First-principles data

r²SCAN gives NiAs-type AlP a conventional cell volume (4 atoms) of 63.72 Å³ and a volume per atom of 15.93 Å³.